First-principles data

When Rb₁₀Te₄Se [I4/m] is calculated with r2SCAN+rVV10, the per-atom electron population of the occupied Se(4p) states is 5.4 and the occupied Se 4p band center relative to the valence band maximum is -0.26 eV.
When Cs₃TlSb₂ [Ibam] is calculated with r2SCAN+rVV10, the Bader volume averaged over Cs sites is 43.2 Å^3, the Bader volume averaged over Tl sites is 29.5 Å^3 and the Bader volume averaged over Sb sites is 56.3 Å^3.